DFT results

formula & symmetry & functional & result \\
\hline
AlB & R3m, #160 & MS-PBEl & unit cell volume (hexagonal axes) 136.1 Å³; number of formula units Z 6 \\
TiSnO4 & I-4m2 & HSE06 & unit cell volume 150.1 Å³; number of atoms in the cell 12; volume per atom 12.51 Å³ \\
Bi2Te3 & C2 & r2SCAN+D3(BJ) & unit-cell volume (Z = 2) 358.6 Å³ \\
TiZn2GeN4 & I-4, #82 & r²SCAN & volume of the conventional unit cell (16 atoms) 187.4 Å³ \\
LiO & C2/m, #12 & AM05 & volume of the conventional unit cell (8 atoms) 73.62 Å³ \\
Ag3In3PbSb & Pm & r²SCAN & volume of the unit cell 196.6 Å³; number of atoms in the cell 8 \\
SnSi5C6 & P-4m2, #115 & GGA-PBEsol & conventional cell volume (Z = 1) 133.8 Å³; volume per atom 11.15 Å³ \\
BaAgSF & P4/nmm & r²SCAN & volume of the unit cell 168.8 Å³; number of formula units Z 2; volume per atom 21.10 Å³ \\
RuRh3B4 & P-6m2 & r²SCAN & volume of the conventional unit cell 81.04 Å³; number of formula units Z 1 \\
hexagonal close-packed Mn & - & SevenNet-l3i5 (machine-learned potential) & cell volume V (2 atoms) 21.53 Å³; volume per atom 10.76 Å³ \\
Ga2PAs & P3m1 & revTPSS & volume of the conventional unit cell 86.01 Å³; number of formula units Z 1 \\
InZn15Cd16NTe31 & Cm, #8 & HSEsol & conventional cell volume 3876 Å³; number of atoms in the cell 128; volume per atom 30.28 Å³ \\